formula & space group & theory & plasma energy in r2SCAN, with any correction for spin-orbit coupling [eV] \\
\hline
Hf$_{6}$CN$_{2}$ & P$\bar{3}$1m, trigonal & the bands' velocities (r2SCAN, with PBEsol's spin-orbit correction) & 3.59 \\
Hf$_{6}$C & P$\bar{3}$1m, trigonal & the bands' velocities (r2SCAN, with PBEsol's spin-orbit correction) & 2.25 \\